Calculated properties

[r2SCAN] F₇LaPd (space group P2₁/c): electron mass (at 9° from c) = 8.0 m_e, electron mass (at 9° from the normal to the bc plane) = 27 m_e, electron mass (along b) = 35 m_e
[r²SCAN+rVV10] KMnSb (space group P4/nmm): electron mass (in the ab plane) = 1.4 m_e, electron mass (along c) = 1.3 m_e
[r²SCAN+rVV10] AgLiSe₄Tl₂ (space group I4̄): electron mass (in the ab plane) = 0.084 m_e, electron mass (along c) = 0.099 m_e
[r²SCAN+U] CoCrF₆Rb (space group C2/m): electron mass (along c) = 0.82 m_e